Crystal  Theory  Remark  Result
cadmium telluride (110) [F-43m] with an indium antimonide (110) [F-43m] overlayer  r²SCAN+rVV10 with dielectric-dependent hybrid r²SCAN band edges  this method missed its lab check  conduction band offset E<sub>c</sub>(InSb) − E<sub>c</sub>(CdTe) -0.63 eV
aluminum antimonide (110) [F-43m] with a copper indium telluride (110) [I-42d] overlayer  r²SCAN+rVV10  this method missed its lab check  conduction band offset E<sub>c</sub>(CuInTe<sub>2</sub>) − E<sub>c</sub>(AlSb) -0.75 eV
I-42d CuGaSe2(110) on F-43m AlAs(110)  r²SCAN+rVV10 with dielectric-dependent hybrid r²SCAN band edges  this method missed its lab check  conduction band offset E<sub>c</sub>(CuGaSe<sub>2</sub>) − E<sub>c</sub>(AlAs) -0.53 eV
boron phosphide (111)B [F-43m] with a potassium bismuthide (0001) [P6<sub>3</sub>/mmc] overlayer  r²SCAN+rVV10 with HSE06 band edges  -  conduction band offset E<sub>c</sub>(K<sub>3</sub>Bi) − E<sub>c</sub>(BP) -1.55 eV